| Formula | Space group | Functional | Electron DOS mass mde [m₀] | Electron effective density of states (Nc) at room temperature [cm^-3] | ΔE to next CB (same spin) [eV] | Hole mass [m₀] | Hole DOS mass mdh [m₀] | NV (300 K) [cm^-3] |
|---|---|---|---|---|---|---|---|---|
| CsAm(SO4)2 | P-3 | r2SCAN meta-GGA | 17 | 1.8e+21 | 2.60 | 37 | 20 | 2.2e+21 |